Simulation summary

## MnCoGe in P$\bar{6}$2m, no. 189
r2SCAN results
shear modulus: 80.5 GPa
Young's modulus: 203 GPa
Poisson ratio: 0.26
density: 8.15 g/cm³
hydrostatic bulk modulus: 134 GPa
universal anisotropy index: 0.25

## AgFe3(SO4)2(OH)6 in R-3m
r2SCAN+U results
shear modulus: 39.5 GPa
Young's modulus: 98.4 GPa
Poisson ratio: 0.25
density: 3.67 g/cm³
hydrostatic bulk modulus: 61.7 GPa
universal anisotropy index: 0.39
experimental value: density 3.66 g/cm³ (argentojarosite)

## CoTaTe2 in P3m1
r2SCAN+rVV10 results
shear modulus: 25.7 GPa
Young's modulus: 66.1 GPa
Poisson ratio: 0.28
density: 8.69 g/cm³
hydrostatic bulk modulus: 38.4 GPa
universal anisotropy index: 4.6

## La$_{2}$PdO$_{4}$ in Cmce, no. 64
r2SCAN results
shear modulus: 32 GPa
Young's modulus: 89 GPa

## Nb$_{3}$SnC$_{2}$ in P6$_{3}$/mmc, no. 194
r2SCAN results
shear modulus: 99.6 GPa
Young's modulus: 256 GPa
Poisson ratio: 0.29
density: 8.19 g/cm³
hydrostatic bulk modulus: 198 GPa
universal anisotropy index: 0.06

## CaIr2Ge2 in I4/mmm
r2SCAN results
shear modulus: 75.1 GPa
Young's modulus: 189 GPa
Poisson ratio: 0.26
density: 10.6 g/cm³
hydrostatic bulk modulus: 130 GPa
universal anisotropy index: 0.22

## MgCuIn$_{2}$ in Cmcm, no. 63
r2SCAN results
shear modulus: 27.6 GPa
Young's modulus: 72.8 GPa
Poisson ratio: 0.32
density: 6.56 g/cm³
hydrostatic bulk modulus: 66.7 GPa
universal anisotropy index: 0.96

## SrSn2S4 in Pnma
r2SCAN+rVV10 results
shear modulus: 12.1 GPa
Young's modulus: 32.9 GPa
Poisson ratio: 0.36
density: 3.69 g/cm³
hydrostatic bulk modulus: 38.9 GPa
universal anisotropy index: 0.55